DFT results

compound	symmetry	case	method	remark	result
Nb2MnIn	P4/mmm	(001)-plane biaxial strain: -1.5%, cell clamped out of plane	PBEsol+DMFT	-	electronic heat capacity coefficient γ 9.920 mJ/(mol K²)
Th7Co3	P63mc	-	DFT (r2SCAN)	-	energy above hull 0.0 meV/atom; cohesive energy 5.72 eV/atom; states at Fermi level 1.11 per eV per atom; unenhanced Sommerfeld coefficient 26.3 mJ/(mol K²); density 11.84 g/cm³; formation energy with spin-orbit coupling -0.156 eV/atom
PdTi6S12	C2/m	-	DFT (r2SCAN)	-	energy above hull 2 meV/atom; cohesive energy 5.00 eV/atom; states at Fermi level 0.22 per eV per atom; unenhanced Sommerfeld coefficient 10.1 mJ/(mol K²); density 3.59 g/cm³
Mg2MoPt9	P4/mmm	-	DFT (r2SCAN)	-	energy above hull 0.0 meV/atom; cohesive energy 5.55 eV/atom; states at Fermi level 0.70 per eV per atom; unenhanced Sommerfeld coefficient 19.7 mJ/(mol K²); density 17.33 g/cm³; formation energy with spin-orbit coupling -0.513 eV/atom
ReCo3	P63/mmc	-	PBEsol+DMFT	-	electronic heat capacity coefficient γ 15.684 mJ/(mol K²)
Fe2WGa	Fm-3m	-	DFT (r2SCAN)	-	energy above hull 121 meV/atom; cohesive energy 5.01 eV/atom; states at Fermi level 0.40 per eV per atom; unenhanced Sommerfeld coefficient 3.76 mJ/(mol K²); density 11.79 g/cm³; formation energy with spin-orbit coupling 0.038 eV/atom
Cs4HF3	Pm-3m	-	r²SCAN+rVV10	-	vibrational entropy (50 K) 76.0 J/(mol K); vibrational entropy (100 K) 162.4 J/(mol K); vibrational entropy (200 K) 272.0 J/(mol K); vibrational entropy (298 K) 343.2 J/(mol K); vibrational entropy (600 K) 475.2 J/(mol K); vibrational entropy (1000 K) 575.2 J/(mol K)
Ti3Nb2Mo2	C2/m	-	DFT (r2SCAN)	-	energy above hull 35 meV/atom; cohesive energy 5.50 eV/atom; states at Fermi level 1.11 per eV per atom; unenhanced Sommerfeld coefficient 18.34 mJ/(mol K²); density 7.40 g/cm³
amorphous Se-Ge (19 at.% Ge, balance Se)	-	-	r²SCAN+rVV10	a learned potential made the glass	vibrational entropy at 300 K 5.02 k_B per atom; zero-point energy 27.1 meV/atom
LuBiO2	R-3m	-	DFT (r2SCAN)	-	vibrational entropy (50 K) 18.4 J/(mol K); vibrational entropy (100 K) 45.6 J/(mol K); vibrational entropy (200 K) 88.8 J/(mol K); vibrational entropy (298 K) 121.2 J/(mol K); vibrational entropy (600 K) 185.6 J/(mol K); vibrational entropy (1000 K) 235.6 J/(mol K)
orthorhombic YVO3	-	-	harmonic phonons in HSE06 (with PBEsol+U's Born charges)	-	vibrational entropy at 298 K by HSE06 88.5 J/(mol K); harmonic heat capacity at 298 K by HSE06 95.5 J/(mol K); ratio of the lowest phonon gap's upper edge to its lower (1 if there is no gap) by HSE06 1.09; highest phonon at Γ without the LO shift by HSE06 695 cm⁻¹; most imaginary phonon (negative, or 0 if there is none) by HSE06 0 cm⁻¹; lowest optical phonon at Γ (negative if imaginary) by HSE06 117 cm⁻¹
MnB4	Immm	strained +4.5% in shear between [001] and [100]	PBEsol+DMFT	-	electronic heat capacity coefficient γ 10.705 mJ/(mol K²)
MoCo4Pt	F-43m	+1% (001) biaxial strain	PBEsol+DMFT	-	electronic heat capacity coefficient γ 52.608 mJ/(mol K²)
Mg3Au4Zn4	Immm	-	DFT (r2SCAN)	-	energy above hull 62 meV/atom; cohesive energy 2.59 eV/atom; states at Fermi level 0.32 per eV per atom; unenhanced Sommerfeld coefficient 8.2 mJ/(mol K²); density 9.60 g/cm³; formation energy with spin-orbit coupling -0.353 eV/atom
ScFeAl4	Pmma	-	DFT (r2SCAN)	-	energy above hull 91 meV/atom; cohesive energy 4.18 eV/atom; states at Fermi level 0.37 per eV per atom; unenhanced Sommerfeld coefficient 5.22 mJ/(mol K²); density 3.59 g/cm³
Zr3Ti2Rh3	Immm	-	DFT (r2SCAN)	-	energy above hull 94 meV/atom; cohesive energy 5.97 eV/atom; states at Fermi level 0.78 per eV per atom; unenhanced Sommerfeld coefficient 14.72 mJ/(mol K²); density 8.05 g/cm³